Formula & Symmetry & Functional & Remark & Energy per atom referenced to the Pnma structure [meV atom⁻¹] \\
\hline
stannous bromide & P4$_{2}$/mnm, #136 & HSE & doubtful: it includes the strain energy of another functional's geometry & 12.19 \\